* Hf2Mn3Ge4 (Fmmm, orthorhombic): MACE-MPA-0 (machine-learned potential) unit cell volume (36 atoms) 556.1 Å³, volume per atom 15.45 Å³
* SrTi2SnO6 (Fm-3m, cubic): DFT-PBEsol cell volume V (40 atoms) 472.2 Å³, volume per atom 11.80 Å³